Calculated properties

Compound  Space group  Functional  Result
Cu<sub>3</sub>VO<sub>4</sub>  C2/c  r2SCAN meta-GGA  unit-cell volume 366.1 Å³; number of formula units Z 4
Ag<sub>2</sub>GeTeS<sub>2</sub>  Cc  r²SCAN+rVV10  unit-cell volume 587.8 Å³; number of atoms in the cell 24; volume per atom 24.49 Å³
Sr<sub>3</sub>CrO<sub>5</sub>  I4/mcm  r²SCAN+U  unit-cell volume 531.7 Å³; number of formula units Z 4
ReB<sub>3</sub>  R-3m  r2SCAN meta-GGA  unit-cell volume (hexagonal axes) 217.3 Å³; number of atoms in the cell 24; volume per atom 9.054 Å³
NaRhSe<sub>2</sub>  R3m  DFT (PBEsol)  unit-cell volume (hexagonal axes, 12 atoms) 244.7 Å³; volume per atom 20.39 Å³
WGeSi  I4mm  MACE-MPA-0 (machine-learned potential)  unit-cell volume (Z = 2) 86.49 Å³
Cs<sub>2</sub>SrZn<sub>2</sub>Se<sub>4</sub>  C2/m  PET-OMAD-S+D3(BJ) (machine-learned potential)  unit-cell volume 507.8 Å³; number of formula units Z 2
GeBi2SeTe3  Imm2  DFT (PBE)  unit-cell volume (14 atoms) 482.2 Å³
C<sub>10</sub>H<sub>13</sub>N<sub>5</sub>OS  C2  r²SCAN+rVV10  unit-cell volume (120 atoms) 1084 Å³
Mg<sub>5</sub>Rh<sub>6</sub>Ge  Immm  r2SCAN meta-GGA  unit-cell volume (24 atoms) 346.6 Å³; volume per atom 14.44 Å³
LuAu<sub>2</sub>GaS<sub>4</sub>  I-4  MS-PBEl  unit-cell volume 370.6 Å³; number of formula units Z 2
galena (PbS)  Fm-3m  optB88-vdW  unit-cell volume 220.7 Å³; number of formula units Z 4
RbTlSr<sub>2</sub>I<sub>6</sub>  R3  r²SCAN+rVV10  unit-cell volume (hexagonal axes) 1430 Å³; number of formula units Z 3
Ti<sub>4</sub>C<sub>3</sub>  R3m  DFT (PBEsol)  unit-cell volume (hexagonal axes) 237.4 Å³; number of formula units Z 3; volume per atom 11.30 Å³
WC-type HfS  P-6m2  r2SCAN meta-GGA  unit-cell volume (2 atoms) 34.24 Å³
Ta<sub>2</sub>Pd<sub>3</sub>Ag  P4mm  BEEF-vdW  unit-cell volume (Z = 1) 100.0 Å³
TaNbTe<sub>4</sub>  P-6m2  r²SCAN+rVV10  unit-cell volume 166.7 Å³; number of formula units Z 1
C<sub>14</sub>H<sub>8</sub>Br<sub>2</sub>S<sub>2</sub>  C2/c  r²SCAN+rVV10  unit-cell volume (104 atoms) 1239 Å³
Al5Ge  Cmmm  r²SCAN+D3(BJ)  unit-cell volume (Z = 2) 190.7 Å³; volume per atom 15.89 Å³
PbZnSSe  R3m  PET-OMAD-S (machine-learned potential)  unit-cell volume (hexagonal axes, 36 atoms) 970.3 Å³
FeCoB<sub>2</sub>  Pmn2<sub>1</sub>  revPBE  unit-cell volume (Z = 2) 63.90 Å³
Sc<sub>2</sub>AlN<sub>3</sub>  C2/m  LAK  unit-cell volume (Z = 4) 254.4 Å³; volume per atom 10.60 Å³
Li2Pt2Ga  Immm  r2SCAN meta-GGA  unit-cell volume (Z = 2) 156.8 Å³
BiSbRuFeO<sub>6</sub>  R3  DFT (PBEsol)  unit-cell volume (hexagonal axes, Z = 3) 360.7 Å³